r²SCAN run on tetragonal V2FeCo9 (space group No. 123) finished: 400–700 nm absorption cross section per volume of a sphere in water in the small-particle limit = 9.1 μm²/μm³, 700–1350 nm absorption cross section per volume of a sphere in water in the small-particle limit = 2.6 μm²/μm³
r²SCAN+rVV10 run on monoclinic PtSe4 (space group No. 14) finished: 400–700 nm absorption cross section per volume of a sphere in water in the small-particle limit = 11 μm²/μm³, 700–1350 nm absorption cross section per volume of a sphere in water in the small-particle limit = 3.2 μm²/μm³
r²SCAN run on monoclinic Sc6GeAs2Se3 (space group No. 12) finished: 400–700 nm absorption cross section per volume of a sphere in water in the small-particle limit = 14 μm²/μm³, 700–1350 nm absorption cross section per volume of a sphere in water in the small-particle limit = 10 μm²/μm³
r²SCAN+rVV10 run on monoclinic La4RhIrSe2 (space group No. 10) finished: 400–700 nm absorption cross section per volume of a sphere in water in the small-particle limit = 10 μm²/μm³, 700–1350 nm absorption cross section per volume of a sphere in water in the small-particle limit = 7.9 μm²/μm³
r²SCAN+rVV10 run on monoclinic BiSc6Te5 (space group No. 12) finished: 400–700 nm absorption cross section per volume of a sphere in water in the small-particle limit = 15 μm²/μm³, 700–1350 nm absorption cross section per volume of a sphere in water in the small-particle limit = 18 μm²/μm³
r²SCAN run on rhombohedral BaCa2MgIn4 (space group No. 166) finished: 400–700 nm absorption cross section per volume of a sphere in water in the small-particle limit = 24 μm²/μm³, 700–1350 nm absorption cross section per volume of a sphere in water in the small-particle limit = 3.8 μm²/μm³
r²SCAN run on rhombohedral Sc8Ge3SbTe4 (space group No. 166) finished: 400–700 nm absorption cross section per volume of a sphere in water in the small-particle limit = 14 μm²/μm³, 700–1350 nm absorption cross section per volume of a sphere in water in the small-particle limit = 4.0 μm²/μm³
r²SCAN run on tetragonal SrZn2InSn (space group No. 107) finished: 400–700 nm absorption cross section per volume of a sphere in water in the small-particle limit = 12 μm²/μm³, 700–1350 nm absorption cross section per volume of a sphere in water in the small-particle limit = 6.3 μm²/μm³
r²SCAN run on orthorhombic NiAl (space group No. 59) finished: 400–700 nm absorption cross section per volume of a sphere in water in the small-particle limit = 19 μm²/μm³, 700–1350 nm absorption cross section per volume of a sphere in water in the small-particle limit = 8.7 μm²/μm³
r²SCAN run on hexagonal La3Mg3Pd2Pt (space group No. 189) finished: 400–700 nm absorption cross section per volume of a sphere in water in the small-particle limit = 25 μm²/μm³, 700–1350 nm absorption cross section per volume of a sphere in water in the small-particle limit = 5.4 μm²/μm³
r²SCAN run on tetragonal V2MnRu5 (space group No. 139) finished: 400–700 nm absorption cross section per volume of a sphere in water in the small-particle limit = 7.5 μm²/μm³, 700–1350 nm absorption cross section per volume of a sphere in water in the small-particle limit = 2.7 μm²/μm³
r²SCAN run on tetragonal Ba2Pt3AgIn4 (space group No. 115) finished: 400–700 nm absorption cross section per volume of a sphere in water in the small-particle limit = 27 μm²/μm³, 700–1350 nm absorption cross section per volume of a sphere in water in the small-particle limit = 5.6 μm²/μm³
r²SCAN run on tetragonal BaMgPt2Ga (space group No. 119) finished: 400–700 nm absorption cross section per volume of a sphere in water in the small-particle limit = 23 μm²/μm³, 700–1350 nm absorption cross section per volume of a sphere in water in the small-particle limit = 6.3 μm²/μm³
r²SCAN run on cubic Zr3AgO (space group No. 221) finished: 400–700 nm absorption cross section per volume of a sphere in water in the small-particle limit = 16 μm²/μm³, 700–1350 nm absorption cross section per volume of a sphere in water in the small-particle limit = 6.1 μm²/μm³
r²SCAN run on orthorhombic YIr3Si2 (space group No. 74) finished: 400–700 nm absorption cross section per volume of a sphere in water in the small-particle limit = 13 μm²/μm³, 700–1350 nm absorption cross section per volume of a sphere in water in the small-particle limit = 5.5 μm²/μm³
r²SCAN run on tetragonal Sr2PdAl4Si3 (space group No. 115) finished: 400–700 nm absorption cross section per volume of a sphere in water in the small-particle limit = 14 μm²/μm³, 700–1350 nm absorption cross section per volume of a sphere in water in the small-particle limit = 4.8 μm²/μm³